{"formula": "hexagonal MoN", "sg": "P-62m, #189", "xc": "DFT (r2SCAN)", "density of states within about 0.2 eV of the Fermi energy [states/eV per atom]": 0.802, "free-carrier plasma energy averaged over all directions [eV]": 4.175, "in-plane Drude plasma frequency [eV]": 4.116, "Drude plasma frequency for light polarized along c [eV]": 4.290, "orientation-averaged ρλ product [10⁻¹⁶ Ω m²]": 9.706, "ab-plane ρ × λ [10⁻¹⁶ Ω m²]": 10.99}
{"formula": "hexagonal Ti3Cu4Si2", "sg": "P-62m, #189", "case": "(10-10) surface plane, 20.9 Å thick", "xc": "HISS", "density of states within about 0.2 eV of the Fermi energy [states/eV per atom]": 0.325}
{"formula": "CuAu2NiIn", "sg": "P3m1", "xc": "BEEF-vdW", "density of states within about 0.2 eV of the Fermi energy [states/eV per atom]": 0.591}
{"formula": "orthorhombic TaPt", "sg": "Cmcm, #63", "case": "biaxially strained by +3% in the (010) plane", "xc": "DFT-LDA", "density of states within about 0.2 eV of the Fermi energy [states/eV per atom]": 0.831, "average Fermi velocity [10⁵ m/s]": 3.268, "E(ε) − E(0) [meV/atom]": 33.88, "mean in-plane stress (negative in compression) [GPa]": 10.86}
{"formula": "rhombohedral Co3Ga2Zn2", "sg": "R-3m, #166", "xc": "DFT (r2SCAN)", "remark": "doubtful: the average over energy may be far from the value at the Fermi level itself, and can even change the other way", "density of states within about 0.2 eV of the Fermi energy [states/eV per atom]": 0.775}
{"formula": "tetragonal LuScTe", "sg": "P4/nmm, #129", "xc": "hybrid DFT (HSE06)", "density of states within about 0.2 eV of the Fermi energy [states/eV per atom]": 0.686}
{"formula": "monoclinic Y2OBr2", "sg": "C2/m, #12", "case": "2D slab, 2 layers thick", "xc": "DFT-LDA", "density of states within about 0.2 eV of the Fermi energy [states/eV per atom]": 0.668}
{"formula": "tetragonal Sc3Mn2Pd", "sg": "P4/mmm, #123", "xc": "DFT (PBEsol)", "density of states within about 0.2 eV of the Fermi energy [states/eV per atom]": 0.996, "DOS spin polarization near EF [%]": -50.10, "maximum site-projected spin moment [Bohr magnetons]": 2.061}
{"formula": "monoclinic Ti5MnIr6", "sg": "P2/m, #10", "case": "(001) surface plane, 13.2 Å thick", "xc": "HISS", "remark": "not the ground state", "density of states within about 0.2 eV of the Fermi energy [states/eV per atom]": 0.359, "DOS spin polarization near EF [%]": -20.89, "maximum site-projected spin moment [Bohr magnetons]": 4.184}
{"formula": "tetragonal Ta5Ni", "sg": "P4/mmm, #123", "xc": "r²SCAN-L", "density of states within about 0.2 eV of the Fermi energy [states/eV per atom]": 1.204}
{"formula": "monoclinic CdAu2Sn", "sg": "Pm, #6", "xc": "rMS-RPBEl", "density of states within about 0.2 eV of the Fermi energy [states/eV per atom]": 0.329, "average Fermi velocity [10⁵ m/s]": 9.352}
{"formula": "tetragonal PtZn3", "sg": "I4/mmm, #139", "xc": "hybrid DFT (HSE06)", "density of states within about 0.2 eV of the Fermi energy [states/eV per atom]": 0.183, "average Fermi velocity [10⁵ m/s]": 11.68, "Hill shear modulus [GPa]": 56.69, "Young's modulus (Voigt–Reuss–Hill average) [GPa]": 149.5, "elastic stiffness coefficient c11 [GPa]": 180.0, "elastic stiffness coefficient c12 [GPa]": 142.2}
{"formula": "trigonal GeSi2C2Sn", "sg": "P3m1, #156", "case": "[1-100]–[11-20] shear strain: +3.6%", "xc": "r²SCAN+D3(BJ)", "density of states within about 0.2 eV of the Fermi energy [states/eV per atom]": 0.123, "E(ε) − E(0) [meV/atom]": 5.006, "shearing stress (τ) [GPa]": 2.680}
{"formula": "trigonal Hf2TiSe4Te2", "sg": "P3m1, #156", "case": "[11-20]–[0001] shear strain: +2.25%", "xc": "rVV10", "density of states within about 0.2 eV of the Fermi energy [states/eV per atom]": 0.282, "E(ε) − E(0) [meV/atom]": 0.466, "shearing stress (τ) [GPa]": 0.253}
{"formula": "B20 PtAl", "sg": "P213", "case": "+1.5% uniaxial strain along [110], other dimensions held", "xc": "HSEsol", "density of states within about 0.2 eV of the Fermi energy [states/eV per atom]": 0.153, "E(ε) − E(0) [meV/atom]": 3.157, "uniaxial stress (tension positive) [GPa]": 4.714}
{"formula": "monoclinic Ag7Ni3", "sg": "C2/m, #12", "xc": "N12", "density of states within about 0.2 eV of the Fermi energy [states/eV per atom]": 0.580}